DFT results

## TlCoOsO₆ (P312)
r2SCAN+U results
conventional cell volume (Z = 1): 105.4 Å³

## Sc₂AgCu (Cmcm)
HISS results
conventional cell volume (Z = 4): 302.3 Å³
volume per atom: 18.89 Å³

## NiGeAs (F-43m)
PBEsol results
conventional cell volume (Z = 4): 189.3 Å³

## Ca₄PdCuZn₂ (P6̄m2)
HSE06+D3(BJ) results
conventional cell volume (8 atoms): 212.8 Å³
volume per atom: 26.60 Å³

## PdSe (P42/mmc)
SCAN results
conventional cell volume: 86.17 Å³
number of formula units Z: 2
volume per atom: 21.54 Å³

## RuNi₃Pt₂ (Amm2)
r2SCAN results
conventional cell volume (Z = 2): 155.7 Å³
volume per atom: 12.98 Å³

## Li₂AuSb (F4̄3m)
PBEsol results
conventional cell volume: 275.5 Å³
number of atoms in the cell: 16

## Nb₃Ru (C2/m)
BEEF-vdW results
conventional cell volume: 135.5 Å³
number of formula units Z: 2

## W₂MoGeSi₅ (I4mm)
PBEsol results
conventional cell volume: 244.9 Å³
number of formula units Z: 2
volume per atom: 13.60 Å³

## CuAl₆ (C2/m)
EAM (force field) results
conventional cell volume: 223.8 Å³
number of atoms in the cell: 14
volume per atom: 15.99 Å³

## AcGaF6 (R-3m)
PET-MAD-S 1.6 (machine-learned potential) results
conventional cell volume (hexagonal axes): 304.4 Å³
number of atoms in the cell: 24
volume per atom: 12.68 Å³

## W₂Ru₅Pt (Amm2)
PBEsol results
conventional cell volume (16 atoms): 224.1 Å³